Computed values

FeCo3Ni8 (P-31m), (10-10) surface, 11.0 Å film by HSE06 -> computed band gap E_g 0.00 eV
tetragonal RuCoCaSi₂ (I4̄m2) by r²SCAN -> plasma energy 3.86 eV, rms band velocity at the Fermi level 4.04 ×10⁵ m/s, interconnect figure of merit ρλ 14.0 ×10⁻¹⁶ Ω m², ω_p,min 3.57 eV, ħω_p (max) 4.37 eV, resistivity × MFP along the best axis 11.0 ×10⁻¹⁶ Ω m²
HgGa4P4Se (R3m), (11-20) surface, ending in HgGa4P4Se over HgGa4P4Se by r²SCAN -> bulk CBM minus lowest unoccupied surface-state energy 0.11 eV, scalar surface stress ½ Tr f (positive if tensile) 0.9 N/m
Rb3Sm2ErS6 (C2/m) by HSE06 (remark: 4f levels left out) -> computed minimum vertical gap between the valence and conduction bands 3.52 eV
β-HfB₂O₅ by r²SCAN -> formation enthalpy -3.04 eV per atom
(102̄) monoclinic InSc₆S₃ surface (P2₁/m), S termination above Sc by r²SCAN -> scalar surface stress ½ Tr f (positive if tensile) 1.3 N/m
tetragonal WV₂ (I4/mmm) by r²SCAN -> wavenumber of the lowest-lying optical phonon at the Brillouin zone centre (negative if imaginary) 207.4 cm⁻¹
MnVF4 (Cmmm), at 300 K by r²SCAN+U -> cutoff frequency for 50% of the phonon heat transport 90 cm⁻¹, cutoff frequency for 90% of the phonon heat transport 205 cm⁻¹
orthorhombic CrCe₃N₆ (Cmc2₁) by r²SCAN -> c-axis hole mass m_h,c 1.2 mₑ, b-axis hole mass m_h,b 5.4 mₑ, effective mass of holes in the a direction 9.0 mₑ
orthorhombic Sr₄Ba₃O₇ (Immm) by r²SCAN -> single-axis rms displacement u_rms (Ba, 0 K) 0.037 angstrom, single-axis rms displacement u_rms (Sr, 0 K) 0.041 angstrom, single-axis rms displacement u_rms (O, 0 K) 0.068 angstrom
monoclinic ordered AgInTe₀.₅S₁.₅ (C2) by HSE06 + SOC -> intrinsic S(900 K) along the σ_max axis -600 uV/K, thermopower S at 900 K (undoped, direction of second-highest electrical conductivity) -607 uV/K, intrinsic S at T = 900 K along the principal axis with the smallest σ -583 uV/K
Sn2SiS4 (P21/c), holes by HSE06 + SOC -> S (300 K, doping 1e+18 cm⁻³) 583 uV/K, S (300 K, doping 1e+19 cm⁻³) 387 uV/K, S (300 K, doping 1e+20 cm⁻³) 210 uV/K, S (300 K, doping 1e+21 cm⁻³) 77 uV/K